Task: estimate the r2SCAN result for monoclinic Cs2SiS3 (C2/m, No. 12) (-0.75% uniaxial deformation along [010]).
Answer: maximum first-shell bond length around cesium 3.937 Å and avg. transverse strain ε_T 0.145 %